Simulation summary

With r²SCAN+rVV10, we obtain for tetragonal Ho2ZnSb4 in P-4m2 a compression modulus of 68 GPa.
Calculations on rhombohedral Tl3MoO3F3 in R3 with r2SCAN meta-GGA yield an electron density-of-states effective mass of 8.4 m_e, a N_c at 300 K of 6.1e+20 per cm³, a splitting between the lowest and second-lowest conduction bands of 0.06 eV, a hole eff. mass of 3.1 m_e, a m*_DOS,h of 3.4 m_e and a valence-band effective DOS at 300 K of 1.6e+20 per cm³.
Calculations on tetragonal NbNi6Zn in P4/mmm with r2SCAN meta-GGA yield a Re(ε) at 633 nm of -12 and a dielectric loss factor ε″ at 633 nm wavelength of 37.
Calculations on a (11-20)-cut slab of ZnAlPS (about 13 Å thick (on the ordered crystal's own axes)) with sX-LDA yield a calculated bandgap of 2.2 eV.
Calculations on orthorhombic Ni5Ga3 in Cmmm with r2SCAN meta-GGA yield a ρλ figure of merit along the worst transport axis of 16.6 ×10⁻¹⁶ Ω m².
Calculations on MgIn2TiO6 in R3 with r2SCAN meta-GGA (remark: signs depend on the cell's orientation) yield a piezoelectric polarisation per unit strain, e11 of -0.50 C m⁻², a piezoelectric polarisation per unit strain, e14 of 0.36 C m⁻², a piezoelectric polarisation per unit strain, e15 of -0.76 C m⁻², a piezoelectric polarisation per unit strain, e22 of -0.22 C m⁻², a piezoelectric polarisation per unit strain, e31 of -0.78 C m⁻² and a piezoelectric polarisation per unit strain, e33 of -1.80 C m⁻².
Calculations on cubic PtAg7 in Fm-3m with PBEsol + SOC yield a T_c (μ* = 0.10) of 0.00 K and a T_c (μ* = 0.16) of 0.00 K.
With DFT (PBEsol), we obtain for nickel incorporated on the silicon sublattice (site 2 of 2) in tetragonal YSi3 in I4/mmm (1 in 24) an average DOS within approximately ±0.4 eV of the Fermi level of 0.366 states/eV per atom.